Calculated properties

Task: estimate the r2SCAN result for TiGeRuO6 (space group P42nm).
Answer: volume of the conventional unit cell 182.7 Å³ and number of atoms in the cell 18